[r²SCAN+rVV10] wolframite-type NiMoO4, Fe on the Mo site, 1 out of 4 (remark: not the ground state): net spin moment of the cell = 10 μB, largest spin moment on one atom = 2.539 μB
[r²SCAN+rVV10 with HSE06 band edges] MgF2(110)/NaTmS2(0001) junction (remark: 4f levels left out): valence offset (film less substrate) = -7.76 eV, conduction offset (film less substrate) = -1.29 eV